Simulation summary

## Ti2CoIr2CuIn2 (space group P-4m2)
r2SCAN results
volume of the conventional unit cell (8 atoms): 122.5 Å³
volume per atom: 15.31 Å³

## CdI2-type nickel(IV) oxide
r2SCAN+U+rVV10 results
volume of the conventional unit cell (Z = 1): 28.89 Å³

## SiPN3 (space group Cc)
r2SCAN+rVV10 results
volume of the conventional unit cell (20 atoms): 222.6 Å³

## cubic BaFeO$_{3}$
r2SCAN results
volume of the conventional unit cell: 61.20 Å³
number of atoms in the cell: 5
volume per atom: 12.24 Å³